Simulation summary

[r2SCAN] Ca3Ga3N5 in P-1: formation energy = -0.84 eV per atom